Simulation summary

YAgPb (space group P6̄2m, No. 189); r2SCAN meta-GGA; cell volume V (Z = 3): 221.7 Å³
Hf₃O (space group P6₃/mmc, No. 194); r2SCAN meta-GGA; unit cell volume: 137.9 Å³; number of formula units Z: 2
Ge₇Si₅ (space group Cm, No. 8); GFN1-xTB (tight binding); unit cell volume (24 atoms): 559.4 Å³
Na3BaLaO4 (space group P21/m); r2SCAN meta-GGA; unit cell volume: 309.2 Å³; number of atoms in the cell: 18
MoWS₂Se₂ (space group P3m1, No. 156); PBE+D3(BJ); unit cell volume: 111.2 Å³; number of formula units Z: 1
Cs₂RuCl₂F₄ (space group Fmmm, No. 69); r2SCAN meta-GGA; conventional cell volume (Z = 4): 837.7 Å³
Y2GaInN4 (space group Cm); PET-OMAD-S+D3(BJ) (machine-learned potential); cell volume V (16 atoms): 201.3 Å³; volume per atom: 12.58 Å³
3C-SiC (space group F4̄3m, No. 216); PET-OMAD-S (machine-learned potential); unit cell volume (Z = 4): 82.76 Å³
SrGa₂As₂ (space group P6₃/mmc, No. 194); PET-OMat-S (machine-learned potential); unit cell volume: 252.4 Å³; number of atoms in the cell: 10
TiRu3B2 (space group P63/mcm); r2SCAN meta-GGA; cell volume V: 144.8 Å³; number of formula units Z: 2
CoZnGe (space group Pnma, No. 62); r2SCAN meta-GGA; volume of the unit cell (12 atoms): 162.8 Å³; volume per atom: 13.57 Å³
Hf₃PbO₈ (space group Immm, No. 71); DFT (PBEsol); unit-cell volume (24 atoms): 309.3 Å³
TiBi₂FeO₆ (space group R3̄, No. 148); MACE-MPA-0 (machine-learned potential); cell volume (hexagonal axes, 30 atoms): 391.4 Å³
Nb₄Mo₃Pt (space group Pmmm, No. 47); MACE-MPA-0 (machine-learned potential); unit cell volume (8 atoms): 135.1 Å³
RuNiCuAl (space group P4mm, No. 99); MACE-MPA-0 (machine-learned potential); cell volume (Z = 1): 49.66 Å³
CsBi₄Te₆ (space group C2/m, No. 12); optB86b-vdW; unit cell volume: 3257 Å³; number of formula units Z: 8
InGe₃N₅ (space group P2₁2₁2₁, No. 19); r2SCAN meta-GGA; cell volume V: 481.7 Å³; number of formula units Z: 4; volume per atom: 13.38 Å³
Cs2GeF6 (space group Fm-3m); DFT (PBEsol); volume of the unit cell: 716.0 Å³; number of formula units Z: 4
fct CoPt; r2SCAN meta-GGA; cell volume V: 26.71 Å³; number of atoms in the cell: 2
SrPt₂GeAl (space group I4̄m2, No. 119); LAK; cell volume (Z = 2): 205.7 Å³
Mn₃Cr₅ (space group Im3̄m, No. 229); DFT (PBEsol); cell volume V: 173.6 Å³; number of formula units Z: 2
LaTcGeSi (space group Cmcm); r2SCAN meta-GGA; volume of the conventional unit cell (16 atoms): 325.0 Å³; volume per atom: 20.31 Å³
ScRuSn₂ (space group I4/mmm, No. 139); r2SCAN meta-GGA; volume of the unit cell: 331.0 Å³; number of formula units Z: 4
AlScIn₂N₄ (space group Cm, No. 8); DFT (PBEsol); volume of the conventional unit cell: 179.3 Å³; number of atoms in the cell: 16